Simulation summary

[r2SCAN meta-GGA] CeGa (Cmcm): unscreened plasma energy of the conduction electrons = 2.46 eV, unscreened plasma energy (minimum over polarisation directions) = 2.06 eV, ħω of the lowest plasmon = 12.80 eV, quasi-static Q_LSPR (−ε1/ε2) at 633 nm = 0.04, absorptance averaged over the solar spectrum in the opaque limit = 47 %, T_vis of a 10 nm film = 27 %
[r²SCAN+rVV10] Ba2Hg (I4/mmm): unscreened plasma energy of the conduction electrons = 3.60 eV, unscreened plasma energy (minimum over polarisation directions) = 3.26 eV, ħω of the lowest plasmon = 6.24 eV, quasi-static Q_LSPR (−ε1/ε2) at 633 nm = 0.73, absorptance averaged over the solar spectrum in the opaque limit = 42 %, T_vis of a 10 nm film = 46 %
[r²SCAN+rVV10] monoclinic Ba₂Au₂P (C2/m, no. 12): unscreened plasma energy of the conduction electrons = 1.98 eV, unscreened plasma energy (minimum over polarisation directions) = 1.18 eV, ħω of the lowest plasmon = 10.07 eV, absorptance averaged over the solar spectrum in the opaque limit = 61 %, T_vis of a 10 nm film = 38 %, energy width ΔE of the hyperbolic window = 0.00 eV
[r2SCAN meta-GGA] monoclinic dinickel germanide (Ni₂Ge) (P2₁/m, no. 11): unscreened plasma energy of the conduction electrons = 3.63 eV, unscreened plasma energy (minimum over polarisation directions) = 2.82 eV, ħω of the lowest plasmon = 18.85 eV, quasi-static Q_LSPR (−ε1/ε2) at 633 nm = 0.32, absorptance averaged over the solar spectrum in the opaque limit = 39 %, T_vis of a 10 nm film = 26 %
[r2SCAN meta-GGA] cubic Ca₃GeN (Pm3̄m, no. 221): unscreened plasma energy of the conduction electrons = 2.92 eV, ħω of the lowest plasmon = 6.59 eV, absorptance averaged over the solar spectrum in the opaque limit = 68 %, T_vis of a 10 nm film = 81 %, average interband dielectric loss factor ε″ over the 800–2500 nm band = 9.7
[r2SCAN meta-GGA] Y2ScAg6 (C2/m): unscreened plasma energy of the conduction electrons = 3.18 eV, unscreened plasma energy (minimum over polarisation directions) = 2.95 eV, ħω of the lowest plasmon = 10.56 eV, quasi-static Q_LSPR (−ε1/ε2) at 633 nm = 0.26, absorptance averaged over the solar spectrum in the opaque limit = 44 %, T_vis of a 10 nm film = 38 %
[r2SCAN meta-GGA] orthorhombic Zr₂ZnIn₅ (Pbam, no. 55): unscreened plasma energy of the conduction electrons = 5.24 eV, unscreened plasma energy (minimum over polarisation directions) = 5.11 eV, ħω of the lowest plasmon = 13.03 eV, absorptance averaged over the solar spectrum in the opaque limit = 40 %, T_vis of a 10 nm film = 15 %, energy width ΔE of the hyperbolic window = 0.00 eV
[r2SCAN meta-GGA] Ag6SnSb (Pmm2): unscreened plasma energy of the conduction electrons = 4.76 eV, unscreened plasma energy (minimum over polarisation directions) = 4.19 eV, ħω of the lowest plasmon = 10.53 eV, quasi-static Q_LSPR (−ε1/ε2) at 633 nm = 0.20, absorptance averaged over the solar spectrum in the opaque limit = 35 %, T_vis of a 10 nm film = 17 %